DFT results

| formula | symmetry | functional | result |
|---|---|---|---|
| Au2Mg5Sr | Immm | DFT-r2SCAN | elastic constant (C11) 59.4 GPa; elastic constant (C12) 34.9 GPa; elastic constant (C13) 37.9 GPa; elastic constant (C22) 89.9 GPa; elastic constant (C23) 29.8 GPa; elastic constant (C33) 71.5 GPa |
| Ag6CuPd2 | C2/m | DFT-r2SCAN | elastic constant (C46) 1.1 GPa |
| Na5Er4Si4O16F | I-4 | DFT-r2SCAN | elastic constant (C11) 196 GPa; elastic constant (C12) 89.3 GPa; elastic constant (C13) 76.8 GPa; elastic constant (C33) 235 GPa; elastic constant (C44) 57.7 GPa; elastic constant (C66) 53.3 GPa |
| Ag2Ba3Pd4 | C2/m | DFT-r2SCAN | elastic constant (C46) 6.0 GPa |
| Ca2InZn3 | Cm | DFT-r2SCAN | elastic constant (C44) 32.9 GPa; elastic constant (C55) 28.7 GPa; elastic constant (C66) 31.6 GPa; elastic constant (C15) -0.4 GPa; elastic constant (C25) 11.6 GPa; elastic constant (C35) -2.5 GPa |
| BGaMn | Cmmm | DFT-r2SCAN | elastic constant (C11) 283 GPa; elastic constant (C12) 76.0 GPa; elastic constant (C13) 61.0 GPa; elastic constant (C22) 237 GPa; elastic constant (C23) 60.8 GPa; elastic constant (C33) 208 GPa |
| Mo3NiTi4 | Pmmm | DFT-r2SCAN | elastic constant (C11) 253 GPa; elastic constant (C12) 143 GPa; elastic constant (C13) 139 GPa; elastic constant (C22) 214 GPa; elastic constant (C23) 161 GPa; elastic constant (C33) 246 GPa |
| AgS4Ta2 | P3m1 | r2SCAN+rVV10 | elastic constant (C11) 187 GPa; elastic constant (C12) 48.2 GPa; elastic constant (C13) 23.3 GPa; elastic constant (C33) 95.4 GPa; elastic constant (C44) 13.2 GPa; elastic constant (C14) -0.4 GPa |
| CaRhSi3 | I4mm | DFT-r2SCAN | elastic constant (C11) 136 GPa; elastic constant (C12) 91.9 GPa; elastic constant (C13) 90.1 GPa; elastic constant (C33) 191 GPa; elastic constant (C44) 50.7 GPa; elastic constant (C66) 44.6 GPa |
| Ca4H12Rh3 | Im-3m | DFT-r2SCAN | elastic constant (C11) 163 GPa; elastic constant (C12) 45.6 GPa; elastic constant (C44) 41.2 GPa |
| La2CoPtO6 | R-3 | r2SCAN+U | elastic constant (C11) 260 GPa; elastic constant (C12) 158 GPa; elastic constant (C13) 120 GPa; elastic constant (C33) 234 GPa; elastic constant (C44) 62.7 GPa; elastic constant (C14) -3.4 GPa |
| CrCuF7Na2 | Pnma | r2SCAN+U | elastic constant (C44) 24.5 GPa; elastic constant (C55) 30.6 GPa; elastic constant (C66) 38.7 GPa |